First-principles data

We ran r²SCAN on the La-Mg-Ni-Ga compound La₂Mg₃Ni₂Ga [Cm, No. 8] and found that its states at the Fermi level per eV per atom of its element (La 5d) is 0.66, its states at the Fermi level per eV per atom of its element (La 4f) is 0.070, its states at the Fermi level per eV per atom of its element (Ni 3d) is 0.29, its states at the Fermi level per eV per atom of its element (Ga 4s) is 0.022 and its states at the Fermi level per eV per atom of its element (Ga 4p) is 0.43. When the (100) face of Hf₄CoP (hafnium cobalt phosphide) [P4/mcc, No. 124] (outermost layer half a plane of P, subsurface Hf) is calculated with r²SCAN, the surface energy is 1.73 J/m².